Within MACE-MPA-0+D3(BJ) (machine-learned potential), rhombohedral Sb2Te3 [R-3m] (+1.6% uniaxial strain along [1-100]) is found to have a minimum optical phonon frequency ω_min at the Γ point (imaginary modes negative) of 56.06 cm⁻¹.

Ga5AlAs4Sb2 [Pmm2] (constrained to the Ga5AlP4Sb2 lattice) was studied in DFT (r2SCAN), where its minimum optical phonon frequency ω_min at the Γ point (imaginary modes negative) equals 48.24 cm⁻¹.

Within DFT (r2SCAN), ScAl3N4 [Amm2] (+2% biaxial strain in the (010) plane) is found to have a minimum optical phonon frequency ω_min at the Γ point (imaginary modes negative) of 179.7 cm⁻¹, a directionally averaged lattice thermal conductivity κ_L at 300 K of 72.60 W/(m K) and a directionally averaged lattice thermal conductivity at 300 K without isotope scattering of 72.65 W/(m K).

Y2LuAlO6 [R-3] (under biaxial strain of +2% in the (10-10) plane, other dimensions fixed) was studied in DFT-PBEsol, where its minimum optical phonon frequency ω_min at the Γ point (imaginary modes negative) equals 130.5 cm⁻¹, its one-third of the trace of the high-frequency dielectric tensor equals 4.269 and its orientationally averaged refractive index in the long-wavelength limit equals 2.066.

RaPtBr6 [R-3m] was studied in DFT (r2SCAN), where its minimum optical phonon frequency ω_min at the Γ point (imaginary modes negative) equals -30.58 cm⁻¹.

Cd3WN4 [I-42m] was studied in DFT (r2SCAN), where its minimum optical phonon frequency ω_min at the Γ point (imaginary modes negative) equals 90.07 cm⁻¹, its directionally averaged lattice thermal conductivity κ_L at 300 K equals 13.15 W/(m K), its phonon thermal conductivity perpendicular to the c-axis at 300 K equals 13.37 W/(m K) and its directionally averaged lattice thermal conductivity at 300 K without isotope scattering equals 13.50 W/(m K).

LaRu [P63/mmc] was studied in HSEsol, where its minimum optical phonon frequency ω_min at the Γ point (imaginary modes negative) equals 57.84 cm⁻¹.

Within DFT (r2SCAN), β-lead(IV) oxide [P42/mnm] (under biaxial strain of +2.4% in the (100) plane) is found to have a minimum optical phonon frequency ω_min at the Γ point (imaginary modes negative) of 72.17 cm⁻¹.